hexagonal YZnSn in P63/mmc, No. 194, conduction electrons
functional: r²SCAN with spin–orbit coupling
remark: The undoped crystal's own electrons and holes change the coefficient by 10 μV/K or more up to 10²¹ per cm³ at 300 K, up to 10²¹ at 600 K and up to 10²¹ at 900 K, and the second set's often at heavier doping and lower temperature too. Those values hang on the overlap, and on giving electrons and holes the same relaxation time. r2SCAN can close a real gap. HSE06 gives these bands no gap
S at carrier concentration 1e+18 cm⁻³ and T = 600 K: -22 uV/K
S at carrier concentration 1e+19 cm⁻³ and T = 600 K: -22 uV/K
S at carrier concentration 1e+20 cm⁻³ and T = 600 K: -23 uV/K
S at carrier concentration 1e+21 cm⁻³ and T = 600 K: -21 uV/K

smithsonite (zinc carbonate) in R-3c, No. 167, conduction electrons
functional: HSE06 with spin–orbit coupling
S at carrier concentration 1e+18 cm⁻³ and T = 600 K: -599 uV/K
S at carrier concentration 1e+19 cm⁻³ and T = 600 K: -401 uV/K
S at carrier concentration 1e+20 cm⁻³ and T = 600 K: -211 uV/K
S at carrier concentration 1e+21 cm⁻³ and T = 600 K: -71 uV/K